Calculated properties

With r2SCAN meta-GGA, we obtain for U6Co9B4 (P6/mmm) a unit cell volume (19 atoms) of 242.1 Å³.

Calculations on CaAg2S2 (P-3m1) with r2SCAN meta-GGA yield a conventional cell volume of 103.6 Å³ and a number of atoms in the cell of 5.

With r2SCAN+U, we obtain for CrVMo2O6 (R3) a unit-cell volume (hexagonal axes, Z = 3) of 329.1 Å³.

Calculations on Ag14Hg6TcSi7O28 (C2) with r2SCAN meta-GGA yield a unit cell volume of 1581 Å³, a number of formula units Z of 2 and a volume per atom of 14.12 Å³.

With r2SCAN meta-GGA, we obtain for BeCd2S3 (I-4m2) a unit cell volume of 255.5 Å³ and a number of atoms in the cell of 12.

Calculations on MgPbP2 (I-42d) with rSCAN yield a unit-cell volume of 422.0 Å³, a number of atoms in the cell of 16 and a volume per atom of 26.38 Å³.

Calculations on zinc molybdenum oxide (ZnMoO4) (P2/c) with r2SCAN meta-GGA yield a unit cell volume (Z = 2) of 130.8 Å³.

Calculations on CuIn2GeO6 (Ibca) with r2SCAN meta-GGA yield a conventional cell volume of 920.8 Å³ and a number of atoms in the cell of 80.

Calculations on CdGeTeSe (P3m1) with r2SCAN+rVV10 yield a unit cell volume of 112.3 Å³ and a number of atoms in the cell of 4.

With r2SCAN meta-GGA, we obtain for Sr3SSe2 (Immm) a conventional cell volume of 357.8 Å³ and a number of formula units Z of 2.

With r2SCAN meta-GGA, we obtain for KCoTe2 (R3m) a unit cell volume (hexagonal axes) of 318.2 Å³, a number of atoms in the cell of 12 and a volume per atom of 26.51 Å³.

Calculations on Mn2Fe (I4/mmm) with r2SCAN meta-GGA yield a cell volume of 77.94 Å³ and a number of atoms in the cell of 6.

Calculations on VPd2Au (I4/mmm) with r2SCAN meta-GGA yield a volume of the unit cell (Z = 2) of 122.1 Å³ and a volume per atom of 15.26 Å³.

With rVV10, we obtain for WMo2NbSe8 (P3m1) a volume of the unit cell of 260.7 Å³ and a number of atoms in the cell of 12.

Calculations on delafossite copper(I) gallium oxide with CHGNet 0.3.0 (machine-learned potential) yield a unit cell volume (hexagonal axes) of 136.5 Å³ and a number of formula units Z of 3.

With HISS, we obtain for Y4CNS2 (P2/m) a conventional cell volume of 144.8 Å³ and a number of atoms in the cell of 8.